Compound	Symmetry	Case	Method	a-axis lattice thermal conductivity of a single 100 nm grain [W/m-K]	κ_L along b in a single 100 nm grain [W/m-K]	Intragranular κ_lat along the c axis (grain size 100 nm) [W/m-K]
CoPtIrO₆	P3̄1c	absolute temperature 600 K	r2SCAN+U	4.8	4.8	2.5
Ho₂NiB₄O₁₀	P2₁/c	absolute temperature 600 K	r2SCAN+U	3.5	3.6	4.6
manganese selenate	Cmcm	absolute temperature 300 K	r2SCAN+U	4.4	2.5	3.4
Mg₂ZnF₆	P3̄m1	absolute temperature 600 K	DFT (r2SCAN)	2.4	2.4	1.7
KAl(CO₃)₂	R3̄	absolute temperature 600 K	DFT (r2SCAN)	3.2	3.2	0.79
CeNF	P4/nmm	at 600 K	DFT (r2SCAN)	4.5	4.5	2.1
CaMg₂TeO₆	R3	absolute temperature 600 K	DFT (r2SCAN)	3.0	3.0	2.5
La4N2Te2Se	C2/m	at 300 K	r2SCAN+rVV10	1.6	3.6	1.3
inverse spinel cobalt gallate	Imma	absolute temperature 600 K	r2SCAN+U	6.7	7.6	7.0
olivine cobalt orthosilicate	-	absolute temperature 300 K	r2SCAN+U	2.8	4.9	5.1
ThSe2	Pnma	at 600 K	r2SCAN+rVV10	0.83	0.76	0.74
Y₂Cu₂O₅	Pnma	absolute temperature 300 K	DFT (r2SCAN)	3.7	3.9	3.5
Ca₂AgF₆	P1̄	absolute temperature 300 K	DFT (r2SCAN)	2.3	2.4	2.7
MnSc₂HfS₆	R3	absolute temperature 600 K	DFT (r2SCAN)	1.1	1.1	1.3
ordered Cd₀.₅Zn₀.₅O	Pna2₁	absolute temperature 300 K	DFT (r2SCAN)	4.8	5.0	6.0
LaBiS₃	P2₁/m	absolute temperature 300 K	r2SCAN+rVV10	1.0	2.1	1.4